First-principles data

Crystal & Space group & System & Theory & Remark & Result & experiment \\
\hline
AgBS2 & I-42d & - & DFT-r2SCAN & - & heat capacity C$_{v}$ at 50 K 22.4 J/(mol K); heat capacity C$_{v}$ at 100 K 41.2 J/(mol K); heat capacity C$_{v}$ at 200 K 67.2 J/(mol K); heat capacity C$_{v}$ at 298 K 80.4 J/(mol K); heat capacity C$_{v}$ at 600 K 94.0 J/(mol K); heat capacity C$_{v}$ at 1000 K 97.6 J/(mol K) & - \\
NbRh4Pt2 & P1 & - & DFT-r2SCAN & - & formation energy relative to the convex hull 71 meV atom⁻¹; E$_{coh}$ 5.98 eV atom⁻¹; total density of states (TDOS) at E$_{F}$ 1.15 per eV per atom; unrenormalized Sommerfeld coefficient γ$_{0}$ 19.04 mJ/(mol K²); volumetric mass density 14.48 g cm⁻³; ΔE$_{f}$ with SOC -0.331 eV atom⁻¹ & - \\
hafnium zinc carbide (Hf$_{2}$ZnC) & R3m, no. 160 & - & DFT-r2SCAN & - & formation energy relative to the convex hull 131 meV atom⁻¹; E$_{coh}$ 6.03 eV atom⁻¹; total density of states (TDOS) at E$_{F}$ 0.68 per eV per atom; unrenormalized Sommerfeld coefficient γ$_{0}$ 6.36 mJ/(mol K²); volumetric mass density 11.03 g cm⁻³; ΔE$_{f}$ with SOC -0.578 eV atom⁻¹ & - \\
cerium dysprosium thulium nitride (CeDy$_{2}$TmN$_{4}$) & P2/m, no. 10 & - & DFT-r2SCAN & - & formation energy relative to the convex hull 25 meV atom⁻¹; total density of states (TDOS) at E$_{F}$ 0.44 per eV per atom; unrenormalized Sommerfeld coefficient γ$_{0}$ 8.40 mJ/(mol K²); volumetric mass density 9.71 g cm⁻³; net magnetization M excluding the 4f moments of dysprosium and thulium 0.50 μB per formula unit & - \\
glassy Sn–In–Zn–O (19.2 at.% Sn, 14 at.% In, 3.7 at.% Zn and 63.1 at.% O) & - & - & r2SCAN+rVV10 & a learned potential made the glass & vibrational entropy S$_{vib}$ at 300 K 2.54 k_B per atom; zero-point energy 64.7 meV atom⁻¹ & - \\
ErPdSn intermetallic & P$\bar{6}$2m, no. 189 & - & DFT-r2SCAN & 4f levels left out & formation energy relative to the convex hull 0.0 meV atom⁻¹; total density of states (TDOS) at E$_{F}$ 0.33 per eV per atom; unrenormalized Sommerfeld coefficient γ$_{0}$ 2.31 mJ/(mol K²); volumetric mass density 10.25 g cm⁻³; ΔE$_{f}$ with SOC -0.981 eV atom⁻¹ & - \\
zinc tungsten nitride (ZnWN$_{2}$) & P6$_{3}$mc, no. 186 & - & r2SCAN, harmonic, at constant volume & - & r²SCAN-calculated harmonic lattice heat capacity C$_{v}$ at 298 K 72.4 J/(mol K) & - \\
barium scandium tin oxide (Ba$_{2}$Sc$_{2}$Sn$_{2}$O) & I4/mmm, no. 139 & - & DFT-r2SCAN & - & formation energy relative to the convex hull 18 meV atom⁻¹; E$_{coh}$ 4.56 eV atom⁻¹; total density of states (TDOS) at E$_{F}$ 0.008 per eV per atom; unrenormalized Sommerfeld coefficient γ$_{0}$ 0.133 mJ/(mol K²); volumetric mass density 5.27 g cm⁻³; ΔE$_{f}$ with SOC -1.494 eV atom⁻¹ & - \\
YbSiO$_{3}$ & Pm$\bar{3}$m, no. 221 & - & DFT-r2SCAN & - & formation energy relative to the convex hull 254 meV atom⁻¹; E$_{coh}$ 6.00 eV atom⁻¹; total density of states (TDOS) at E$_{F}$ 0.21 per eV per atom; unrenormalized Sommerfeld coefficient γ$_{0}$ 2.55 mJ/(mol K²); volumetric mass density 8.83 g cm⁻³; ΔE$_{f}$ with SOC -2.936 eV atom⁻¹ & - \\
fcc iridium & Fm$\bar{3}$m, no. 225 & - & Eliashberg theory (on r2SCAN's linear response, with PBEsol's spin-orbit correction) & - & Sommerfeld coefficient γ (r2SCAN, SOC-corrected where applicable) 2.93 mJ/(mol K²); r2SCAN superconducting critical temperature from the anisotropic Eliashberg equations with any spin–orbit coupling (SOC) correction applied 0.7 K; electron-phonon coupling constant 0.431; T$_{c}$ from the isotropic Eliashberg equations using r2SCAN with any SOC correction applied 0.6 K; clean-limit London penetration depth (r2SCAN, with any spin-orbit correction) 23 nm; ξ$_{0}$ (clean limit, r2SCAN + any SOC correction) 1302 nm & Sommerfeld coefficient = 3.19 mJ/(mol K²) (A1), electron–phonon coupling constant = 0.34 (by McMillan's formula) \\
SrCuTeO$_{6}$ & P$\bar{3}$1c, no. 163 & under biaxial strain of +2.4% in the (0001) plane, other dimensions fixed & PBEsol+DMFT & - & Sommerfeld constant 12.708 mJ/(mol K²) & - \\
cesium tin bromide (Cs$_{4}$SnBr$_{6}$) & R$\bar{3}$c, no. 167 & - & r2SCAN+rVV10 & - & vibrational entropy at 50 K 162 J/(mol K); vibrational entropy at 100 K 320 J/(mol K); vibrational entropy at 200 K 500 J/(mol K); vibrational entropy at 298 K 608 J/(mol K); vibrational entropy at 600 K 800 J/(mol K); vibrational entropy at 1000 K 939 J/(mol K) & - \\